Cs$_{6}$Lu$_{8}$O$_{18}$ (space group No. 2), gap: HSE06, wavelength: 589, thickness: 500; r²SCAN with independent particles and HSE06's gap; spread of the onset of absorption between polarisations 0.46 eV; absorption coefficient at 589 nm 0.00 per μm; limiting solar efficiency of a film 500 nm thick 1.1 %; electronic permittivity by independent particles 3.44; Abbe number 31.3